Computed values

When NbAsSe3 (No. 62) is calculated with r2SCAN+rVV10, the plasma frequency is 1.02 eV, the rms Fermi velocity is 1.66 ×10⁵ m/s, the resistivity times mean free path is 89.4 ×10⁻¹⁶ Ω m², the lowest plasma frequency is 0.47 eV, the highest plasma frequency is 1.45 eV and the resistivity times mean free path along best axis is 45.7 ×10⁻¹⁶ Ω m².
We ran r²SCAN on Mg3ZrNi4 intermetallic (No. 123) and found that its plasma frequency is 3.72 eV, its rms Fermi velocity is 4.27 ×10⁵ m/s, its resistivity times mean free path is 16.2 ×10⁻¹⁶ Ω m², its lowest plasma frequency is 2.39 eV, its highest plasma frequency is 4.23 eV and its resistivity times mean free path along best axis is 12.8 ×10⁻¹⁶ Ω m².